DFT results

| Compound | Symmetry | Theory | Interband part of Im ε(ω) at a photon energy of 0.5 eV | Interband part of Im ε(ω) at a photon energy of 0.75 eV | Interband part of Im ε(ω) at a photon energy of 1 eV | Interband part of Im ε(ω) at a photon energy of 1.25 eV | Interband part of Im ε(ω) at a photon energy of 1.5 eV | Interband part of Im ε(ω) at a photon energy of 2 eV |
|---|---|---|---|---|---|---|---|---|
| CaYRh4 | F-43m | r²SCAN | 47 | 54 | 54 | 60 | 53 | 18 |